First-principles data

Crystal	Symmetry	Functional	Result
HfB	R-3m	r2SCAN	cell volume (hexagonal axes) 158.5 Å³; number of atoms in the cell 12; volume per atom 13.21 Å³
hexagonal NbTcBe4	P63mc, hexagonal	r2SCAN	cell volume (Z = 2) 126.4 Å³
InGa3SeS3	P3m1	rev-vdW-DF2	conventional cell volume 191.0 Å³; number of formula units Z 1
orthorhombic ordered YNaSTe0.5Se0.5	Amm2, orthorhombic	r2SCAN	cell volume V 402.7 Å³; number of atoms in the cell 16; volume per atom 25.17 Å³